| Crystal | Symmetry | Theory | Effective density of valence states at 300 K [per cm³] | Distance to the next valence band of its spin [eV] | Distance to the valence top of the other spin [eV] |
|---|---|---|---|---|---|
| Ac1 Cr2 La1 O8 | No. 119 | r2SCAN+U | 1e+20 | 2.23 | 0.08 |
| Al7 Bi4 Cr1 O18 | No. 3 | r2SCAN+U | 2.3e+20 | 0.00 | 0.78 |
| K1 Na1 O3 V1 | No. 15 | r2SCAN+U | 6.5e+20 | 0.00 | 1.83 |
| HgTi2I6 | C2/m | r2SCAN+U+rVV10 | 7.4e+18 | 0.53 | 0.02 |